First-principles data

When LuNi2B2C (I4/mmm) is calculated with PET-OMAD-S (machine-learned potential), the lowest zone-center optical phonon frequency (negative if imaginary) is 109.2 cm^-1, the mean coefficient of linear thermal expansion at T = 300 K is 7.823 10⁻⁶/K, the average Grüneisen parameter at 300 K is 1.464, the isobaric heat capacity at 300 K is 115.44 J/(mol K) and the entropy S at T = 298.15 K is 125.52 J/(mol K).
When rhombohedral MgCdSe$_{2}$ (R3m, no. 160) is calculated with PBEsol, the lowest zone-center optical phonon frequency (negative if imaginary) is 42.38 cm^-1, the mean coefficient of linear thermal expansion at T = 300 K is 4.505 10⁻⁶/K, the average Grüneisen parameter at 300 K is 0.468, the isobaric heat capacity at 300 K is 94.36 J/(mol K) and the entropy S at T = 298.15 K is 151.28 J/(mol K).
We ran PBEsol, harmonic, at constant volume on orthorhombic Nb$_{2}$Sn (Pnma, no. 62) (element: Sn) and found that its constant-volume heat capacity at 298 K (PBEsol, harmonic approximation) is 70.8 J/(mol K).
We ran PET-OMAD-S (machine-learned potential) on rhombohedral GeTe and found that its entropy S at T = 298.15 K is 88.00 J/(mol K). As measured, it has a standard entropy of 89.2 J/(mol K) (298 K).
When inverse perovskite Sr$_{3}$PbO is calculated with PET-OMAD-S (machine-learned potential), the mean coefficient of linear thermal expansion at T = 300 K is 17.00 10⁻⁶/K, the average Grüneisen parameter at 300 K is 1.521, the isobaric heat capacity at 300 K is 121.80 J/(mol K) and the entropy S at T = 298.15 K is 206.40 J/(mol K).
When SrZn2Ge2O7 (Cmcm) is calculated with r2SCAN, quasi-harmonic to first order, at constant pressure, with the electrons' part, if any, the r2SCAN isobaric heat capacity at 300 K is 228 J/(mol K).
When Pd2TmSi2 (I4/mmm) is calculated with PBEsol, quasi-harmonic to first order, at constant pressure, with the electrons' part, if any, the heat capacity at constant pressure at 300 K by PBEsol is 118.0 J/(mol K).
We ran PBEsol, harmonic on orthorhombic LiLuO$_{2}$ (Pmmn, no. 59) and found that its upper bound over lower bound of the lowest phononic bandgap from DFT-PBEsol (taken as 1 without a gap) is 1, its E$_{ZPE}$ from PBEsol phonons is 57.7 meV per atom and its PBEsol vibrational entropy S$_{vib}$ at 298 K is 84.8 J/(mol K).
We ran a learned potential, harmonic, on a structure that the potential relaxed and DFT didn't on tetragonal Hf$_{3}$Ir (I-42m, no. 121) and found that its ω$_{upper}$/ω$_{lower}$ of the lowest phonon gap (MLIP, 1 if none) is 1, its E$_{ZP}$ (ML potential) is 19.5 meV per atom and its S$_{vib}$ (298 K, MLIP) is 175.6 J/(mol K).
We ran PBEsol on orthorhombic AgAl$_{3}$ (Cmmm, no. 65) and found that its lowest zone-center optical phonon frequency (negative if imaginary) is 91.11 cm^-1, its mean coefficient of linear thermal expansion at T = 300 K is 20.04 10⁻⁶/K, its average Grüneisen parameter at 300 K is 2.337, its isobaric heat capacity at 300 K is 97.80 J/(mol K) and its entropy S at T = 298.15 K is 130.76 J/(mol K).
When rhombohedral NaSbTe$_{2}$ (R-3m, no. 166) is calculated with PBEsol, the lowest zone-center optical phonon frequency (negative if imaginary) is 83.16 cm^-1, the mean coefficient of linear thermal expansion at T = 300 K is 21.38 10⁻⁶/K, the average Grüneisen parameter at 300 K is 1.491, the isobaric heat capacity at 300 K is 100.64 J/(mol K) and the entropy S at T = 298.15 K is 186.08 J/(mol K).
When Mo2H3 (P-3m1) is calculated with PET-MAD, harmonic (on a structure that the potential relaxed and DFT didn't), the ω$_{upper}$/ω$_{lower}$ of the lowest phonon gap (MLIP, 1 if none) is 2.61, the E$_{ZP}$ (ML potential) is 136.3 meV per atom, the S$_{vib}$ (298 K, MLIP) is 63.5 J/(mol K) and the harmonic heat capacity at 298 K by a learned potential is 59.0 J/(mol K).